{"compound": "trigonal Mg₂O₄Si", "space_group": "P3̄m1", "measured": "Mg2O4Si (forsterite, Pnma): refractive index = 1.66 (at 589 nm), size of the birefringence = 0.035 (at 589 nm, gamma minus alpha)", "method": "r2SCAN shifted to the HSE06 gap", "zero-frequency electronic refractive index": 1.63, "electronic dielectric constant": 2.64, "refractive index n (λ = 589 nm)": 1.64, "birefringence Δn at long wavelengths": 0.016, "birefringence at a wavelength of 589 nm": 0.016, "constringence": 77}
{"compound": "monoclinic Al₂As₄GaIn₃N₂", "space_group": "Cm", "method": "PBEsol", "calculated band gap [eV]": 0.00}
{"compound": "Zr2Rh", "space_group": "I4/mcm", "method": "r2SCAN", "imaginary dielectric function ε2 (interband only) at 3 eV": 15, "imaginary dielectric function ε2 (interband only) at 5 eV": 9.3}
{"compound": "CsLaSiS4", "space_group": "P21/m", "method": "r2SCAN+rVV10", "minimum Si–S interatomic distance [Å]": 2.10, "minimum La–S interatomic distance [Å]": 2.90, "minimum Cs–S interatomic distance [Å]": 3.50}